{"formula": "a-GeTeSe (atomic ratio Ge:Te:Se = 19:73:8)", "xc": "r²SCAN+rVV10", "remark": "a learned potential made the glass", "mass per unit volume [g/cm3]": 5.31}
{"formula": "monoclinic K3NpO6", "sg": "No. 14", "xc": "r²SCAN with spin–orbit coupling", "valence-band spin-splitting energy [meV]": 0.00, "k-linear spin-splitting coefficient of the valence band [eV Å]": 0.00, "CB spin splitting [meV]": 0.00, "conduction band spin splitting parameter α_c [eV Å]": 0.00}
{"formula": "Zr2CS MAX phase", "sg": "P63/mmc", "case": "neutral S vacancy, S-rich", "xc": "DFT-r2SCAN", "E_form [eV]": 4.64}
{"formula": "CaCu4Si2", "sg": "Cmmm", "xc": "DFT-r2SCAN", "B_0 [GPa]": 109}
{"formula": "rhombohedral Ra2SbI", "sg": "No. 166", "xc": "r²SCAN+rVV10 shifted to the HSE06 gap", "refractive index n (λ → ∞)": 2.45, "electronic dielectric constant": 5.99, "index of refraction at 589 nm": 2.87, "long-wavelength birefringence": 0.039, "Δn(589 nm)": 0.148, "direct optical absorption onset E_onset at 1 μm⁻¹ [eV]": 1.69}
{"formula": "a-Hf–Zr–La–Al–O–N (15.5 at.% Hf, 10.7 at.% Zr, 10.3 at.% La, 3.2 at.% Al, 34.9 at.% O and 25.3 at.% N)", "xc": "r²SCAN+rVV10", "remark": "a learned potential made the glass", "optical dielectric constant": 5.46, "static relative permittivity": 25.8}
{"formula": "cubic In2Ru3La5", "sg": "No. 199", "xc": "DFT-r2SCAN", "first-neighbor distance r(Ru–In) [angstrom]": 2.79, "first-neighbor distance r(La–Ru) [angstrom]": 2.86}
{"formula": "tetragonal Ag4LiF5", "sg": "No. 79", "xc": "DFT-r2SCAN", "mean net atomic charge of Li from Bader analysis [e]": 0.92, "mean net atomic charge of Ag from Bader analysis [e]": 0.72, "mean net atomic charge of F from Bader analysis [e]": -0.76}
{"formula": "tetragonal InPS4(0 0 1) surface", "sg": "No. 82", "case": "a half-occupied layer of In termination above 2 S, from the bulk band edges", "xc": "DFT-r2SCAN", "surface electron affinity χ [eV]": 3.96}
{"formula": "trigonal MoCaTlCl6", "sg": "No. 163", "xc": "DFT-HSE06", "calculated VBM–CBM gap [eV]": 3.68}
{"formula": "R-3c Al2O3(01-12) on Pmc21 AlGaN2(010) [wurtzite (10-10)]", "xc": "r²SCAN+rVV10", "work of separation per unit area [J/m2]": 1.26, "shortest interatomic distance across the interface [angstrom]": 1.94, "dipole-induced potential shift at the interface [eV]": -0.154}
{"formula": "orthorhombic GaCu2Zr2", "sg": "No. 71", "xc": "DFT-r2SCAN", "imaginary part of the interband dielectric function at 0.5 eV": 68, "imaginary part of the interband dielectric function at 0.75 eV": 48, "imaginary part of the interband dielectric function at 1 eV": 36, "imaginary part of the interband dielectric function at 1.25 eV": 34, "imaginary part of the interband dielectric function at 1.5 eV": 26, "imaginary part of the interband dielectric function at 2 eV": 16}
{"formula": "tetragonal dititanium oxide", "sg": "No. 136", "xc": "rMS-RPBEl", "electronic density of states near the Fermi level (within about 0.2 eV) [states/eV per atom]": 0.629}
{"formula": "tetragonal Al4Au3La", "sg": "No. 123", "xc": "DFT-r2SCAN", "Al 3p orbital occupancy per atom": 2.2, "barycentre of the filled part of the Al 3p band referenced to the Fermi energy [eV]": -3.65}
{"formula": "MnSn2", "sg": "P4/mmm", "xc": "DFT-r2SCAN", "remark": "not the ground state", "electronic density of states near the Fermi level (within about 0.2 eV) [states/eV per atom]": 0.504, "mean Fermi speed [10⁵ m/s]": 7.256, "spin polarisation in the vicinity of the Fermi level [%]": -17.86, "maximum local spin moment [μ_B]": 3.859, "lab value": "MnSn2 (I4/mcm): ordered moment = 2.33 μB (for Mn)"}
{"formula": "rhombohedral UAc2NaS6", "sg": "No. 146", "xc": "r²SCAN+rVV10", "Ac 6d orbital occupancy per atom": 1.6, "Ac 5f orbital occupancy per atom": 0.5, "Ac 5f-band center vs. VBM (occupied states) [eV]": -3.02, "U 6d orbital occupancy per atom": 2.7, "U 5f orbital occupancy per atom": 2.8, "U 5f-band center vs. VBM (occupied states) [eV]": -0.93}
{"formula": "orthorhombic SnAu2Te3", "sg": "No. 44", "xc": "r²SCAN+rVV10", "shear modulus G [GPa]": 13.9, "modulus of elasticity [GPa]": 38.5, "Poisson coefficient": 0.38, "theoretical density [g/cm3]": 7.74, "hydrostatic bulk modulus [GPa]": 54.2, "elastic anisotropy index Aᵁ": 1.1}
{"formula": "Sr2Al2O5", "sg": "C2/c", "xc": "DFT-r2SCAN", "magnetic moment per atom [Bohr magnetons per atom]": 0.00}
{"formula": "orthorhombic indium tantalate", "sg": "No. 30", "xc": "HSE06+BSE", "binding energy of the first direct exciton [eV]": 0.589, "spectral position of the lowest-energy bright exciton [eV]": 4.686, "refractive index at λ = 589 nm from the Bethe–Salpeter equation": 2.171}
{"formula": "double perovskite TaScSr2O6", "sg": "No. 14", "case": "F(O) defect, 4e site (0.2, 0.01, 0.26)", "xc": "r²SCAN with HSE06 band edges", "remark": "further charges may be stable", "N_unpaired (q = +1)": 0.00, "N_unpaired (q = 0)": 1}
{"formula": "cubic IrMgGd4", "sg": "No. 216", "xc": "DFT-r2SCAN", "shear modulus G [GPa]": 25.1, "modulus of elasticity [GPa]": 65.4, "Poisson coefficient": 0.30, "theoretical density [g/cm3]": 8.43, "hydrostatic bulk modulus [GPa]": 55.7, "elastic anisotropy index Aᵁ": 0.00}
{"formula": "monoclinic potassium holmium double tungstate", "xc": "DFT-r2SCAN", "F_vib including zero-point energy at 50 K [meV per atom]": 68, "F_vib including zero-point energy at 100 K [meV per atom]": 66, "F_vib including zero-point energy at 200 K [meV per atom]": 55, "F_vib including zero-point energy at 298 K [meV per atom]": 37, "F_vib including zero-point energy at 600 K [meV per atom]": -54, "F_vib including zero-point energy at 1000 K [meV per atom]": -230}
{"formula": "monoclinic YbICl2", "sg": "No. 12", "xc": "DFT-HSE06", "calculated VBM–CBM gap [eV]": 1.01}
{"formula": "monoclinic GaMg2Sr2", "sg": "No. 15", "xc": "DFT-r2SCAN", "orbital-resolved DOS at E_F for Sr 4d (eV⁻¹ per Sr atom)": 0.75, "orbital-resolved DOS at E_F for Ga 4s (eV⁻¹ per Ga atom)": 0.023, "orbital-resolved DOS at E_F for Ga 4p (eV⁻¹ per Ga atom)": 0.57}
{"formula": "Ba2BiSbO6 (01-12) [R-3] with a TiN (100) [Fm-3m] overlayer", "xc": "r²SCAN+rVV10", "shortest interatomic distance across the interface [angstrom]": 1.91}
{"formula": "cubic Mg6GeO8", "sg": "No. 225", "case": "Vac(Mg) defect", "xc": "r²SCAN with HSE06 band edges", "ZPL energy for electron capture by the -1 charge state [eV]": 3.68, "reorganisation energy λ for electron capture by a centre of charge -1 [eV]": 1.36, "average phonon energy for electron capture in charge state -1 [meV]": 66, "Huang–Rhys factor (lower bound) for electron capture in the -1 charge state": 20.6, "classical ΔE_b for nonradiative electron capture at charge -1 [eV]": 1.00, "free-to-bound emission peak (radiative electron capture, initial q = -1) [eV]": 2.33}
{"formula": "TaNbMn", "sg": "I4mm", "xc": "DFT-r2SCAN", "unscreened plasma frequency [eV]": 5.39, "√⟨v_F²⟩ [×10⁵ m/s]": 6.70, "product of resistivity and mean free path [×10⁻¹⁶ Ω m²]": 11.7, "minimum plasma frequency [eV]": 4.21, "maximum Drude plasma frequency [eV]": 5.90, "ρ × λ (best axis) [×10⁻¹⁶ Ω m²]": 9.71}
{"formula": "a-ZrSiO4", "case": "C(O) defect, site average, E_F − E_V = 0, references: C (graphite), O2 (molecule)", "xc": "DFT-r2SCAN", "remark": "the same calculation in HSE06 failed its lab check; a learned potential made the glass", "defect formation enthalpy in charge state +2 [eV]": 3.49, "defect formation enthalpy in charge state +1 [eV]": 5.64, "defect formation enthalpy in charge state 0 [eV]": 8.13, "defect formation enthalpy in charge state -1 [eV]": 11.05, "defect formation enthalpy in charge state -2 [eV]": 14.11}
{"formula": "La6GeAs2Te3", "sg": "C2/m", "xc": "r²SCAN+rVV10", "B_0 [GPa]": 64}
{"formula": "tetragonal YSrSe2F", "sg": "No. 129", "xc": "DFT-r2SCAN", "formation energy per atom [eV/atom]": -2.80}
{"formula": "tetragonal Co2RhNb2(1 0 0) surface", "sg": "No. 127", "case": "t_film = 13.5 Å", "xc": "DFT-r2SCAN", "WF [eV]": 4.07}
{"formula": "tetragonal CuPt9Ta2", "sg": "No. 123", "xc": "DFT-r2SCAN", "total DOS at the Fermi energy calculated with SOC [per eV per atom]": 0.45, "cohesive energy E_c including the spin-orbit interaction [eV/atom]": 6.01}